| Formula | Space group | Theory | Result |
|---|---|---|---|
| RhPSe | Pmn2₁, no. 31 | r2SCAN | Vzz(Rh) 1.33 ×10²¹ V/m²; rhodium electric field gradient (EFG) asymmetry parameter 0.44; Vzz(P) 9.62 ×10²¹ V/m²; phosphorus electric field gradient (EFG) asymmetry parameter 0.07; Vzz(Se) 19.9 ×10²¹ V/m²; selenium electric field gradient (EFG) asymmetry parameter 0.87 |
| Y₂ZrNiCu₂Al₃ | Amm2, no. 38 | r2SCAN | Vzz(Ni) -1.99 ×10²¹ V/m²; nickel electric field gradient (EFG) asymmetry parameter 0.43; magnitude of the Ni quadrupole coupling constant 7.80 MHz; Ni NQR frequency ν_NQR (highest line) 4.02 MHz; Vzz(Cu) 2.49 ×10²¹ V/m²; copper electric field gradient (EFG) asymmetry parameter 0.20 |
| Rh₂SnAs | Pmn2₁, no. 31 | r2SCAN | Vzz(Sn) -12.1 ×10²¹ V/m²; tin electric field gradient (EFG) asymmetry parameter 0.97; Vzz(As) -6.92 ×10²¹ V/m²; arsenic electric field gradient (EFG) asymmetry parameter 0.77; magnitude of the As quadrupole coupling constant 52.0 MHz; As NQR frequency ν_NQR (highest line) 28.4 MHz |
| CsPbGaSe3 | Cmcm | r2SCAN+rVV10 | Vzz(Ga) -8.56 ×10²¹ V/m²; gallium electric field gradient (EFG) asymmetry parameter 0.34; magnitude of the Ga quadrupole coupling constant 35.4 MHz; Ga NQR frequency ν_NQR (highest line) 18.0 MHz |
| NaAuC₂ | P4/mmm, no. 123 | r2SCAN | Vzz(Na) 1.75 ×10²¹ V/m²; sodium electric field gradient (EFG) asymmetry parameter 0.00; magnitude of the Na quadrupole coupling constant 4.41 MHz; Na NQR frequency ν_NQR (highest line) 2.20 MHz; carbon electric field gradient (EFG) asymmetry parameter 0.00 |
| C₁₁H₉AgCl₄N₂O₂ | P2₁, no. 4 | r2SCAN+rVV10 | Vzz(Ag) -25.4 ×10²¹ V/m²; silver electric field gradient (EFG) asymmetry parameter 0.41 |
| Ca₄In₃Al | P4/mmm, no. 123 | r2SCAN | Vzz(Al) 0.31 ×10²¹ V/m²; aluminum electric field gradient (EFG) asymmetry parameter 0.00; magnitude of the Al quadrupole coupling constant 1.11 MHz; Al NQR frequency ν_NQR (highest line) 0.334 MHz |
| Hf₂RhPt₅ | Pbam, no. 55 | r2SCAN | Vzz(Rh) -3.99 ×10²¹ V/m²; rhodium electric field gradient (EFG) asymmetry parameter 0.27 |
| BaNi(SO₄)₂ | C2/m, no. 12 | r2SCAN+U | Vzz(Ba) -15.2 ×10²¹ V/m²; barium electric field gradient (EFG) asymmetry parameter 0.40; magnitude of the Ba quadrupole coupling constant 86.7 MHz; Ba NQR frequency ν_NQR (highest line) 44.5 MHz; Vzz(Ni) -1.44 ×10²¹ V/m²; nickel electric field gradient (EFG) asymmetry parameter 0.22 |
| LaCu₂Ag | Cmcm, no. 63 | r2SCAN | Vzz(La) 1.03 ×10²¹ V/m²; lanthanum electric field gradient (EFG) asymmetry parameter 0.79; magnitude of the La quadrupole coupling constant 5.14 MHz; La NQR frequency ν_NQR (highest line) 1.03 MHz; Vzz(Ag) -11.4 ×10²¹ V/m²; silver electric field gradient (EFG) asymmetry parameter 0.96 |
| RbInThBr6 | P-31c | r2SCAN+rVV10 | Vzz(Rb) 1.78 ×10²¹ V/m²; rubidium electric field gradient (EFG) asymmetry parameter 0.00; magnitude of the Rb quadrupole coupling constant 5.75 MHz; Rb NQR frequency ν_NQR (highest line) 2.87 MHz; Vzz(In) 1.58 ×10²¹ V/m²; indium electric field gradient (EFG) asymmetry parameter 0.00 |
| La8MgNi2Al | Imm2 | r2SCAN | Vzz(Mg) -0.27 ×10²¹ V/m²; magnesium electric field gradient (EFG) asymmetry parameter 0.65; magnitude of the Mg quadrupole coupling constant 1.30 MHz; Mg NQR frequency ν_NQR (highest line) 0.364 MHz; Vzz(Al) 0.53 ×10²¹ V/m²; aluminum electric field gradient (EFG) asymmetry parameter 0.44 |
| NbVC₂ | R3̄m, no. 166 | r2SCAN | Vzz(Nb) 1.19 ×10²¹ V/m²; niobium electric field gradient (EFG) asymmetry parameter 0.08; magnitude of the Nb quadrupole coupling constant 9.17 MHz; Nb NQR frequency ν_NQR (highest line) 1.53 MHz; Vzz(V) -0.74 ×10²¹ V/m²; vanadium electric field gradient (EFG) asymmetry parameter 0.18 |
| TaNb₂C₂ | R3̄m, no. 166 | r2SCAN | Vzz(Ta) -5.38 ×10²¹ V/m²; tantalum electric field gradient (EFG) asymmetry parameter 0.00; magnitude of the Ta quadrupole coupling constant 412 MHz; Ta NQR frequency ν_NQR (highest line) 88.3 MHz; Vzz(Nb) -1.70 ×10²¹ V/m²; niobium electric field gradient (EFG) asymmetry parameter 0.00 |
| Sc4NiPd | F-43m | r2SCAN | Vzz(Ni) 5.67 ×10²¹ V/m²; nickel electric field gradient (EFG) asymmetry parameter 0.00; magnitude of the Ni quadrupole coupling constant 22.2 MHz; Ni NQR frequency ν_NQR (highest line) 11.1 MHz; Vzz(Pd) 1.15 ×10²¹ V/m²; palladium electric field gradient (EFG) asymmetry parameter 0.00 |
| In₂GeTe₄ | I4̄2m, no. 121 | r2SCAN+rVV10 | Vzz(In) -0.35 ×10²¹ V/m²; indium electric field gradient (EFG) asymmetry parameter 0.00; magnitude of the In quadrupole coupling constant 6.51 MHz; In NQR frequency ν_NQR (highest line) 1.08 MHz; Vzz(Ge) -0.48 ×10²¹ V/m²; germanium electric field gradient (EFG) asymmetry parameter 0.00 |
| Sc4SnBiN | Cmcm | r2SCAN | Vzz(N) 2.03 ×10²¹ V/m²; nitrogen electric field gradient (EFG) asymmetry parameter 0.01; magnitude of the N quadrupole coupling constant 1.00 MHz; N NQR frequency ν_NQR (highest line) 0.755 MHz |
| LaWBO₆ | P2₁, no. 4 | r2SCAN | Vzz(B) 2.71 ×10²¹ V/m²; boron electric field gradient (EFG) asymmetry parameter 0.51; magnitude of the B quadrupole coupling constant 2.66 MHz; B NQR frequency ν_NQR (highest line) 1.39 MHz |
| AgC₁₂N₂H₈Cl | C2, no. 5 | r2SCAN+rVV10 | Vzz(Ag) 15.4 ×10²¹ V/m²; silver electric field gradient (EFG) asymmetry parameter 0.03; Vzz(N) -8.27 ×10²¹ V/m²; nitrogen electric field gradient (EFG) asymmetry parameter 0.22; magnitude of the N quadrupole coupling constant 4.09 MHz; N NQR frequency ν_NQR (highest line) 3.29 MHz |
| Sr2BeZrS5 | Cmc21 | r2SCAN | Vzz(Be) -0.33 ×10²¹ V/m²; beryllium electric field gradient (EFG) asymmetry parameter 0.78; magnitude of the Be quadrupole coupling constant 0.417 MHz; Be NQR frequency ν_NQR (highest line) 0.229 MHz; Vzz(Zr) -7.84 ×10²¹ V/m²; zirconium electric field gradient (EFG) asymmetry parameter 0.19 |
| Sr₄SnO₆ | R3̄c, no. 167 | r2SCAN | Vzz(Sn) -1.06 ×10²¹ V/m²; tin electric field gradient (EFG) asymmetry parameter 0.00; Vzz(O) 5.60 ×10²¹ V/m²; oxygen electric field gradient (EFG) asymmetry parameter 0.33; magnitude of the O quadrupole coupling constant 3.46 MHz; O NQR frequency ν_NQR (highest line) 1.02 MHz |
| ThZrN2Te | P21/m | r2SCAN | Vzz(Th) 20.7 ×10²¹ V/m²; thorium electric field gradient (EFG) asymmetry parameter 0.31; magnitude of the Th quadrupole coupling constant 1555 MHz; Th NQR frequency ν_NQR (highest line) 458 MHz; Vzz(Zr) 12.4 ×10²¹ V/m²; zirconium electric field gradient (EFG) asymmetry parameter 0.56 |
| La₃FeAg | C2/m, no. 12 | r2SCAN | Vzz(Fe) 6.18 ×10²¹ V/m²; iron electric field gradient (EFG) asymmetry parameter 0.35; Vzz(Ag) -9.22 ×10²¹ V/m²; silver electric field gradient (EFG) asymmetry parameter 0.01 |
| TlBaScF₆ | P312, no. 149 | r2SCAN | Vzz(Tl) 10.1 ×10²¹ V/m²; thallium electric field gradient (EFG) asymmetry parameter 0.00; Vzz(Ba) 2.46 ×10²¹ V/m²; barium electric field gradient (EFG) asymmetry parameter 0.00; magnitude of the Ba quadrupole coupling constant 14.1 MHz; Ba NQR frequency ν_NQR (highest line) 7.03 MHz |